First-principles data

* Cd4S2SeTe (#25): PET-MAD-S 1.6+D3(BJ) (machine-learned potential) cell volume V 223.9 Å³, number of atoms in the cell 8
* AuAg (Pmmn): PET-OMAD-S (machine-learned potential) cell volume V (Z = 2) 67.10 Å³, volume per atom 16.78 Å³
* Fr2AgInCl6 (Fm-3m): r²SCAN+rVV10 cell volume V 1152 Å³, number of atoms in the cell 40
* Ba5NiBi2 (#58): r²SCAN+rVV10 cell volume V (Z = 4) 1332 Å³
* ZnH2Se2O8 (#14): r²SCAN cell volume V (Z = 2) 317.2 Å³
* ZnSnAsSb (#160): SevenNet-l3i5 (machine-learned potential) cell volume V (hexagonal axes) 349.7 Å³, number of formula units Z 3
* RhGe2 (#140): MS-B86bl cell volume V (Z = 4) 186.0 Å³
* GeSb2Te4 (#119): rev-vdW-DF2 cell volume V (14 atoms) 461.5 Å³, volume per atom 32.96 Å³
* C10H4F2O2Se (#62): HSE06+D3 cell volume V 898.4 Å³, number of atoms in the cell 76
* Mg3Sc (#194): r²SCAN cell volume V (8 atoms) 205.2 Å³
* δ′-Ti2N: r²SCAN cell volume V (12 atoms) 150.8 Å³
* Pb2GaSbO6 (P4/mmm): MACE-MPA-0 (machine-learned potential) cell volume V 131.7 Å³, number of atoms in the cell 10, volume per atom 13.17 Å³
* ZnSbI (#63): vdW-DF3-opt2 cell volume V 404.4 Å³, number of formula units Z 4
* NaVWO6 (R3): r²SCAN+rVV10 cell volume V (hexagonal axes) 317.8 Å³, number of formula units Z 3
* bcc V: PBEsol cell volume V (2 atoms) 25.91 Å³
* Nb4CoSi (#124): PBE cell volume V 192.3 Å³, number of formula units Z 2
* Ca2SnO4 (#70): PBEsol cell volume V (56 atoms) 847.0 Å³
* VTiSi (#139): HSE06 cell volume V (Z = 4) 169.6 Å³
* Lu3GeS2 (#164): SG4 cell volume V 121.4 Å³, number of atoms in the cell 6
* In2ScAlN4 (#8): PET-OMat-S (machine-learned potential) cell volume V (16 atoms) 227.8 Å³
* Zn2GeSiN4 (#7): PBE cell volume V 178.2 Å³, number of atoms in the cell 16
* Ba2ErBiO6 (#225): r²SCAN cell volume V (Z = 4) 633.7 Å³
* SrAg4PbO4 (C2): MACE-MPA-0 (machine-learned potential) cell volume V (20 atoms) 379.6 Å³, volume per atom 18.98 Å³
* delafossite CuInO2 (R-3m): HSE06+D3 cell volume V (hexagonal axes, Z = 3) 160.3 Å³, volume per atom 13.36 Å³